DFT results

In5Ga2Sb3As4 (space group R3m), -3.6% [0001] uniaxial strain, lateral dimensions fixed by CHGNet 0.3.0 (machine-learned potential) => total energy per atom referenced to zero strain 6.686 meV per atom, σ (uniaxial, tension positive) -2.000 GPa
ScGaAl2N4 (space group Cmmm), (100) in-plane biaxial strain of -1% by mBEEF => total energy per atom referenced to zero strain 4.254 meV per atom, ⟨σ_∥⟩ (tension positive) -6.312 GPa
GaAlPSb (space group Pmm2), +3% biaxial strain parallel to (010), zero out-of-plane strain by r²SCAN => total energy per atom referenced to zero strain 21.11 meV per atom, ⟨σ_∥⟩ (tension positive) 4.350 GPa
CdTeMoO6 (space group P-421m), +3% [110] uniaxial strain, lateral dimensions fixed by rVV10 => total energy per atom referenced to zero strain 5.108 meV per atom, σ (uniaxial, tension positive) 3.627 GPa
β-TeO3, (0001) in-plane biaxial strain of -1% by PET-MAD-S 1.6+D3(BJ) (machine-learned potential) => total energy per atom referenced to zero strain 1.246 meV per atom, ⟨σ_∥⟩ (tension positive) -1.802 GPa
SnGe2Si5 (space group Pmm2), -2.4% biaxial strain in the (100) plane by PET-OMat-S (machine-learned potential) => total energy per atom referenced to zero strain 13.34 meV per atom, ⟨σ_∥⟩ (tension positive) -3.887 GPa
Pt3In (space group I4/mmm), uniaxial strain ∥ [110]: +2.4% by SevenNet-0 (machine-learned potential) => total energy per atom referenced to zero strain 3.701 meV per atom, σ (uniaxial, tension positive) 2.650 GPa
PdPt4Ni3 (space group I4/mmm), (110) in-plane biaxial strain of +0.5% by PET-OMat-S (machine-learned potential) => total energy per atom referenced to zero strain 0.716 meV per atom, ⟨σ_∥⟩ (tension positive) 1.629 GPa